Simulation summary

optB88-vdW predicts that Zr2Ni [I4/mcm] has a cell volume (12 atoms) of 217.9 Å³ and a volume per atom of 18.15 Å³.
r2SCAN meta-GGA predicts that TmP5 [P21/m] has a volume of the unit cell of 238.7 Å³ and a number of atoms in the cell of 12.